DFT results

Within our DFT code (r2SCAN), BAs, doped with 10^19.7 cm⁻³ Be, grown at 850 °C with anion share 0.6 (remark: an upper limit) is found to have a log10 of the compensating charge concentration in cm⁻³ of 12.
Within HSE (33% exact exchange) defect energies in mass action, GaSb:Zn (20% GaAs, [Zn] = 10^18.2 cm⁻³, growth temperature 450 °C, anion share 0.3) (remark: an upper limit) is found to have a log10 of the compensating charge concentration in cm⁻³ of 12.
Within HSE06 defect energies in mass action, hexagonal 4H-SiC with Al at a doping level of 10^17.8 cm⁻³ (growth conditions: 1400 °C, anion share 1) (remark: an upper limit) is found to have a log10 of the compensating charge concentration in cm⁻³ of 12.
Within our DFT code (r2SCAN), 1100 °C-grown cubic BN (anion share 0.5) Be-doped to 10^17 cm⁻³ (remark: an upper limit) is found to have a log10 of the compensating charge concentration in cm⁻³ of 12.
Within our DFT code (r2SCAN), WS2:Nb (17% WSe2, [Nb] = 10^20.49 cm⁻³, growth temperature 1100 °C, anion share 0.9) (remark: an upper limit) is found to have a log10 of the compensating charge concentration in cm⁻³ of 12.
Within our DFT code (r2SCAN), MoTe2, doped with 10^19.8 cm⁻³ Nb, grown at 700 °C with anion share 0.7 (remark: an upper limit) is found to have a log10 of the compensating charge concentration in cm⁻³ of 12.
CuAlO2 doped to 10^20.1 cm⁻³ with magnesium, grown at 650 °C in 10^−2 bar of hydrogen with anion and copper shares of 1 and 0.5 respectively, and subsequently annealed at 500 °C was studied in HSE06 defect energies in mass-action equilibrium (remark: hydrogen from H2 or its compound with the anion, whichever gives it the lower chemical potential; an upper limit), where its log10 of the compensating charge concentration in cm⁻³ equals 12.
Within VASP (PBEsol with hybrid band edges), WS2, doped with 10^20.43 cm⁻³ Nb, grown at 1100 °C with anion share 1 (remark: an upper limit) is found to have a log10 of the compensating charge concentration in cm⁻³ of 12.